Pb3Hg3S2Te4 [P4mm] / PBEsol / atomic volume: 28.5 Å3/atom
CH$_{6}$N$_{2}$OS [P2$_{1}$/c] / r2SCAN+rVV10 / atomic volume: 9.3 Å3/atom
ZnAs4 [P21/c] / r²SCAN / atomic volume: 22.0 Å3/atom
Cu$_{2}$P [Fm$\bar{3}$m] / HISS / atomic volume: 13.6 Å3/atom
BaPdLiZn [R3m] / r2SCAN+D3(BJ)-ATM / atomic volume: 24.0 Å3/atom
zinc tetraborate [Cmcm] / r²SCAN / atomic volume: 7.5 Å3/atom
Pt$_{2}$Ge$_{3}$Se$_{5}$ [R$\bar{3}$m], P = 6 GPa / MACE-MPA-0 (machine-learned potential) / atomic volume: 19.5 Å3/atom
Sc$_{4}$SbTe$_{3}$ [P2/c] / PBEsol / atomic volume: 24.6 Å3/atom
NbV$_{3}$Mo$_{2}$Si$_{2}$ [Pmm2], [010] axis strained uniaxially by +0.5% / HISS / atomic volume: 13.8 Å3/atom
Hf$_{2}$CS MAX phase / r²SCAN / atomic volume: 14.8 Å3/atom
Rb$_{3}$LaIrO$_{6}$ [C2] / r²SCAN / atomic volume: 18.0 Å3/atom
CsPtUTe$_{3}$ [Cmcm] / r2SCAN+rVV10 / atomic volume: 33.6 Å3/atom